Task: estimate the r2SCAN+U result for LiMn2(PO4)3 (P-1).
Answer: formation energy relative to the convex hull 14 meV per atom and crystallographic density Dx 3.26 g/cm³

Task: estimate the WC result for ZrTaFeAl3 (R3m).
Answer: D(E) averaged from about 0.2 eV below to about 0.2 eV above EF 0.791 states/eV per atom, spin polarization near the Fermi level -8.17 % and maximum local spin moment 1.772 μ_B

Q: What does r2SCAN give for the Sc-V-Fe compound ScVFe4 (No. 216)?
A: The EFG Vzz (Sc) is 0.00 ×10²¹ V/m², the EFG Vzz (V) is 0.00 ×10²¹ V/m², the EFG Vzz (Fe) is -7.96 ×10²¹ V/m² and the ηQ(Fe) is 0.00.

Q: What does vdW-DF2 give for SrCaOTe (No. 186)?
A: The lowest q = 0 optical phonon frequency ν_opt (minus sign if imaginary) is 46.56 1/cm.

Q: What does r2SCAN+U+rVV10 give for TlPbFeBr5 (C2/c)?
A: The formation energy relative to the convex hull is 88 meV per atom, the crystallographic density Dx is 5.14 g/cm³ and the DFT+SOC formation energy is -0.819 eV per atom.

Task: estimate the r2SCAN result for Cu incorporated on the Pd sublattice (site 2 of 2) in sodium palladium oxide Na2Pd3O4 (No. 71) (1 in 12).
Answer: total spin magnetic moment of the cell 1 μ_B and maximum local spin moment 0.593 μ_B

Q: What does r2SCAN give for the Ce-Zn-Sn compound Ce2Zn5Sn (No. 63)?
A: The shortest Zn–Zn bond length is 2.54 Å, the nearest-neighbour Zn–Sn distance is 2.66 Å and the nearest-neighbour Ce–Zn distance is 3.12 Å.

Q: What does r2SCAN+rVV10 give for RbCeSiS4 (No. 4)?
A: The mean Bader effective charge QB of Rb is 0.85 e, the mean Bader effective charge QB of Ce is 1.92 e, the mean Bader effective charge QB of Si is 2.70 e and the mean Bader effective charge QB of S is -1.37 e.

Q: What does r2SCAN give for NaYP4O12 (P21/c)?
A: The nearest-neighbour P–O distance is 1.48 Å, the nearest-neighbour Y–O distance is 2.30 Å and the nearest-neighbour Na–O distance is 2.35 Å.

Q: What does PBEsol give for PbMgCd2Zn2Se6 (No. 8)?
A: The θD^el is 178.8 K and the orientationally averaged effective hole mass (harmonic average) is 1.015 mₑ.

Q: What does HSE06 with spin-orbit coupling give for Pb3BiAuSeS4 (No. 8)?
A: The HSE06 spin splitting at the conduction band minimum is 207 meV, the Rashba character of the spin texture around the conduction band minimum in HSE06 is 40 %, the fraction of the CBM spin texture along a single axis (HSE06) is 98 %, the overall proportion of CBM spin polarization along one axis from HSE06 is 77 % and the valley splitting energy at the top of the valence band with the HSE06 hybrid functional is 0.000 meV.

Q: What does r2SCAN give for EuAl2S4 (Cccm)?
A: The net magnetic moment μ is 1.00 μB per atom.

Task: estimate the r2SCAN result for the magnesium cadmium plutonium oxide Mg2CdPuO6 (No. 146).
Answer: nearest-neighbour Mg–O distance 2.04 Å, nearest-neighbour Pu–O distance 2.06 Å and nearest-neighbour Cd–O distance 2.22 Å

Task: estimate the vdW-DF-cx result for Pt3Ge (P63/mmc) (on the lattice of Ni3Ge).
Answer: computed band gap 0.00 eV

Task: estimate the r2SCAN result for the strontium iridium oxide Sr3Ir2O8 (No. 174).
Answer: maximum local moment m_max 0.77 μ_B, saturation magnetization 0.00 T and E(lowest non-FM order) − E(FM) -36 meV per magnetic atom

Q: What does MN15-L give for the Zn-Pd-Cu compound ZnPd2Cu (No. 225) (+1.6% biaxial strain in the (110) plane)?
A: The D(E) averaged from about 0.2 eV below to about 0.2 eV above EF is 0.168 states/eV per atom and the average band velocity magnitude at EF is 9.994 10⁵ m/s.

Q: What does r2SCAN+rVV10 give for the yttrium silver telluride YAgTe2 (No. 113)?
A: The constant-volume specific heat capacity at 298 K is 0.216 J/(g K).

Q: What does r2SCAN give for the barium strontium zinc oxide BaSrZnO3 (No. 63)?
A: The EFG Vzz (Ba) is 7.07 ×10²¹ V/m², the ηQ(Ba) is 0.33, the modulus of the barium nuclear quadrupole coupling e²Qq/h is 40.4 MHz, the maximum barium nuclear quadrupole resonance (NQR) frequency is 20.5 MHz, the EFG Vzz (Sr) is 10.3 ×10²¹ V/m² and the ηQ(Sr) is 0.24.

Q: What does r2SCAN give for the barium neodymium rhenium nitride BaNdReN4 (No. 11)?
A: The formation energy is -1.07 eV per atom.

Task: estimate the r2SCAN+U result for PbMn(SO4)2 (P43212).
Answer: K0 72 GPa

Task: estimate the r2SCAN result for the calcium copper rhodium oxide Ca3CuRhO6 (No. 15).
Answer: phonon free energy at 50 K 59 meV per atom, phonon free energy at 100 K 57 meV per atom, phonon free energy at 200 K 48 meV per atom, phonon free energy at 298 K 31 meV per atom, phonon free energy at 600 K -60 meV per atom and phonon free energy at 1000 K -237 meV per atom

Task: estimate the r2SCAN with HSE06 band edges result for a missing O atom in lead titanium oxide Pb5Ti5O14 (No. 1) (site 1a at 0.8 0.89 0.59, in the growth that favours it most) (remark: further charges may be stable).
Answer: formation energy ΔEf with the Fermi level at the center of the bandgap 2.43 eV

Q: What does r2SCAN give for the scandium iron carbide ScFe3C (No. 221)?
A: The EFG Vzz (Sc) is -0.88 ×10²¹ V/m², the ηQ(Sc) is 0.00, the modulus of the scandium nuclear quadrupole coupling e²Qq/h is 4.68 MHz, the maximum scandium nuclear quadrupole resonance (NQR) frequency is 1.00 MHz, the EFG Vzz (Fe) is -4.70 ×10²¹ V/m² and the ηQ(Fe) is 0.48.

Task: estimate the rVV10 result for C10H9BrN2O (No. 2).
Answer: volume per atom 10.1 Å^3/atom